Y3RhB7 (Cmcm)
functional: DFT-r2SCAN
C11: 343 GPa
C12: 84.3 GPa
C13: 82.6 GPa
C22: 332 GPa
C23: 76.9 GPa
C33: 380 GPa

Zr2Au3Al2 (C2/m)
functional: DFT-r2SCAN
C44: 72.1 GPa
C55: 58.9 GPa
C66: 68.0 GPa
C15: 2.9 GPa
C25: -4.6 GPa
C35: 5.4 GPa